Simulation summary

1. Cs2PtF6 (space group P-3m1): r2SCAN heat capacity at 50 K and constant volume 75.6 J/(mol K), heat capacity at 100 K and constant volume 123.3 J/(mol K), heat capacity at 200 K and constant volume 171.0 J/(mol K), heat capacity at 298 K and constant volume 193.5 J/(mol K), heat capacity at 600 K and constant volume 215.1 J/(mol K), heat capacity at 1000 K and constant volume 221.4 J/(mol K)
2. CaIn2 (space group No. 194): r2SCAN heat capacity at 50 K and constant volume 32.7 J/(mol K), heat capacity at 100 K and constant volume 57.9 J/(mol K), heat capacity at 200 K and constant volume 69.9 J/(mol K), heat capacity at 298 K and constant volume 72.6 J/(mol K), heat capacity at 600 K and constant volume 74.1 J/(mol K), heat capacity at 1000 K and constant volume 74.7 J/(mol K)
3. SrSn4 (space group Cmcm): r2SCAN heat capacity at 50 K and constant volume 79.5 J/(mol K), heat capacity at 100 K and constant volume 109.5 J/(mol K), heat capacity at 200 K and constant volume 120.5 J/(mol K), heat capacity at 298 K and constant volume 123.0 J/(mol K), heat capacity at 600 K and constant volume 124.0 J/(mol K), heat capacity at 1000 K and constant volume 124.5 J/(mol K)
4. molybdenum sulfide selenide (MoSeS) (space group No. 164): r2SCAN+rVV10 heat capacity at 50 K and constant volume 10.5 J/(mol K), heat capacity at 100 K and constant volume 31.5 J/(mol K), heat capacity at 200 K and constant volume 56.7 J/(mol K), heat capacity at 298 K and constant volume 65.7 J/(mol K), heat capacity at 600 K and constant volume 72.3 J/(mol K), heat capacity at 1000 K and constant volume 73.8 J/(mol K)
5. La2MnAgAs2O2 (space group P-4m2): r2SCAN heat capacity at 50 K and constant volume 61.6 J/(mol K), heat capacity at 100 K and constant volume 120.0 J/(mol K), heat capacity at 200 K and constant volume 167.2 J/(mol K), heat capacity at 298 K and constant volume 183.2 J/(mol K), heat capacity at 600 K and constant volume 195.2 J/(mol K), heat capacity at 1000 K and constant volume 197.6 J/(mol K)
6. gamma-triphosphorus pentanitride (P3N5) (space group No. 44): r2SCAN heat capacity at 50 K and constant volume 3.2 J/(mol K), heat capacity at 100 K and constant volume 18.4 J/(mol K), heat capacity at 200 K and constant volume 63.2 J/(mol K), heat capacity at 298 K and constant volume 100.8 J/(mol K), heat capacity at 600 K and constant volume 160.0 J/(mol K), heat capacity at 1000 K and constant volume 183.2 J/(mol K); vs experiment: P3N5 (phase not stated): heat capacity = 36 cal/(mol K) (298 K)
7. LiCuVO4 (space group Imma): r2SCAN heat capacity at 50 K and constant volume 14.7 J/(mol K), heat capacity at 100 K and constant volume 50.4 J/(mol K), heat capacity at 200 K and constant volume 103.6 J/(mol K), heat capacity at 298 K and constant volume 130.9 J/(mol K), heat capacity at 600 K and constant volume 160.3 J/(mol K), heat capacity at 1000 K and constant volume 168.7 J/(mol K)
8. CaTe4Y2 (space group No. 10): r2SCAN+rVV10 heat capacity at 50 K and constant volume 80.5 J/(mol K), heat capacity at 100 K and constant volume 136.5 J/(mol K), heat capacity at 200 K and constant volume 163.8 J/(mol K), heat capacity at 298 K and constant volume 169.4 J/(mol K), heat capacity at 600 K and constant volume 173.6 J/(mol K), heat capacity at 1000 K and constant volume 174.3 J/(mol K)
9. OsSbSe (space group No. 14): r2SCAN heat capacity at 50 K and constant volume 16.5 J/(mol K), heat capacity at 100 K and constant volume 44.7 J/(mol K), heat capacity at 200 K and constant volume 64.8 J/(mol K), heat capacity at 298 K and constant volume 69.9 J/(mol K), heat capacity at 600 K and constant volume 73.5 J/(mol K), heat capacity at 1000 K and constant volume 74.4 J/(mol K)
10. G-phase Co16Nb6Si7: r2SCAN heat capacity at 50 K and constant volume 81 J/(mol K), heat capacity at 100 K and constant volume 307 J/(mol K), heat capacity at 200 K and constant volume 548 J/(mol K), heat capacity at 298 K and constant volume 632 J/(mol K), heat capacity at 600 K and constant volume 699 J/(mol K), heat capacity at 1000 K and constant volume 713 J/(mol K)
11. CrMg2N4Sr (space group No. 31): r2SCAN heat capacity at 50 K and constant volume 19.2 J/(mol K), heat capacity at 100 K and constant volume 53.6 J/(mol K), heat capacity at 200 K and constant volume 112.0 J/(mol K), heat capacity at 298 K and constant volume 144.8 J/(mol K), heat capacity at 600 K and constant volume 181.6 J/(mol K), heat capacity at 1000 K and constant volume 192.8 J/(mol K)
12. As4Sr5 (space group No. 64): r2SCAN+rVV10 heat capacity at 50 K and constant volume 99.9 J/(mol K), heat capacity at 100 K and constant volume 175.5 J/(mol K), heat capacity at 200 K and constant volume 210.6 J/(mol K), heat capacity at 298 K and constant volume 217.8 J/(mol K), heat capacity at 600 K and constant volume 223.2 J/(mol K), heat capacity at 1000 K and constant volume 224.1 J/(mol K)
13. praseodymium borate (PrBO3) (space group No. 62): r2SCAN heat capacity at 50 K and constant volume 13.5 J/(mol K), heat capacity at 100 K and constant volume 38.0 J/(mol K), heat capacity at 200 K and constant volume 66.5 J/(mol K), heat capacity at 298 K and constant volume 82.5 J/(mol K), heat capacity at 600 K and constant volume 106.5 J/(mol K), heat capacity at 1000 K and constant volume 117.0 J/(mol K)
14. FeO6PdPt2 (space group No. 65): r2SCAN+U heat capacity at 50 K and constant volume 24 J/(mol K), heat capacity at 100 K and constant volume 70 J/(mol K), heat capacity at 200 K and constant volume 139 J/(mol K), heat capacity at 298 K and constant volume 181 J/(mol K), heat capacity at 600 K and constant volume 228 J/(mol K), heat capacity at 1000 K and constant volume 241 J/(mol K)
15. BaFeKO3 (space group No. 64): r2SCAN+U heat capacity at 50 K and constant volume 37.8 J/(mol K), heat capacity at 100 K and constant volume 76.8 J/(mol K), heat capacity at 200 K and constant volume 112.2 J/(mol K), heat capacity at 298 K and constant volume 127.8 J/(mol K), heat capacity at 600 K and constant volume 142.8 J/(mol K), heat capacity at 1000 K and constant volume 147.0 J/(mol K)
16. C6MgN6Na4S6 (space group No. 163): r2SCAN heat capacity at 50 K and constant volume 145 J/(mol K), heat capacity at 100 K and constant volume 269 J/(mol K), heat capacity at 200 K and constant volume 382 J/(mol K), heat capacity at 298 K and constant volume 437 J/(mol K), heat capacity at 600 K and constant volume 504 J/(mol K), heat capacity at 1000 K and constant volume 536 J/(mol K)